We ran PBEsol+DMFT on a sheet of Ti2SnPtSe8 [C2/m] (1 layer) and found that its computed band gap is 0.0 eV.